Au3VTe4 [P-43m] by DFT (PBEsol) (remark: doubtful: two programs disagree under PBEsol) → mean linear expansion coefficient α at 300 K 6.781 ppm/K
B1 barium monoxide by r2SCAN meta-GGA (remark: doubtful: two programs disagree under PBEsol) → mean linear expansion coefficient α at 300 K 14.38 ppm/K; vs experiment: linear thermal expansion coefficient = 12.8 10⁻⁶/K (NaCl type, mean coefficient on heating, labelled alpha-1000)